optB86b-vdW gives fcc Pd a cell volume V (4 atoms) of 59.59 Å³. DFT-PBEsol predicts that RuO2 [P42/mnm] has a cell volume V of 61.72 Å³ and a number of atoms in the cell of 6. DFT (LDA) predicts that Ge2NBr [#31] has a cell volume V of 143.5 Å³ and a number of formula units Z of 2. r2SCAN+rVV10 predicts that BaY2Te4 [#12] has a cell volume V (14 atoms) of 542.6 Å³. MACE-MPA-0 (machine-learned potential) predicts that MgCd2Te3 [#156] has a cell volume V (Z = 1) of 216.5 Å³ and a volume per atom of 36.08 Å³. DFT-r2SCAN predicts that Sc3Hf5P8 [#166] has a cell volume V (hexagonal axes, Z = 3) of 869.3 Å³ and a volume per atom of 18.11 Å³. DFT-r2SCAN predicts that Mn3FeSi4 [#146] has a cell volume V (hexagonal axes) of 278.4 Å³ and a number of atoms in the cell of 24. DFT-r2SCAN predicts that YGe3N5 [#33] has a cell volume V of 456.8 Å³, a number of formula units Z of 4 and a volume per atom of 12.69 Å³. r2SCAN+rVV10 predicts that La3BiO3Se3 [R-3m] has a cell volume V (hexagonal axes) of 1364 Å³ and a number of formula units Z of 6. DFT-r2SCAN gives Sc4N2Se3 [#12] a cell volume V of 345.0 Å³ and a number of formula units Z of 2. PET-OMAD-S (machine-learned potential) gives ZrTiGe2 [#166] a cell volume V (hexagonal axes) of 218.3 Å³, a number of formula units Z of 3 and a volume per atom of 18.19 Å³. GFN1-xTB (tight binding) predicts that α-Ti [P63/mmc] has a cell volume V of 36.45 Å³, a number of atoms in the cell of 2 and a volume per atom of 18.23 Å³. PET-OMat-S (machine-learned potential) predicts that SrMg3SnN4 [#8] has a cell volume V of 261.4 Å³ and a number of formula units Z of 2. PET-OMat-S (machine-learned potential) gives Mn3Ga4 [#71] a cell volume V of 203.9 Å³, a number of formula units Z of 2 and a volume per atom of 14.56 Å³. DFT-r2SCAN gives Mg2FePt9 [#123] a cell volume V of 179.8 Å³ and a number of atoms in the cell of 12. r2SCAN+rVV10 gives Sb2SeCl [#166] a cell volume V (hexagonal axes) of 706.8 Å³ and a number of atoms in the cell of 24.